Within r2SCAN meta-GGA, La2IrB10 (space group Pbam) is found to have a plasma frequency of 3.20 eV, a rms Fermi velocity of 5.20 ×10⁵ m/s, a resistivity times mean free path of 25.7 ×10⁻¹⁶ Ω m², a lowest plasma frequency of 2.80 eV, a highest plasma frequency of 3.87 eV and a resistivity times mean free path along best axis of 18.5 ×10⁻¹⁶ Ω m².